DFT results

* BaGa4O7 [P63/m]: derived from a search for surface states (r2SCAN) (remark: may differ on a face or cut of like energy) semi-local surface gap normalised to the bulk value, Eg,surf/Eg,bulk 90 %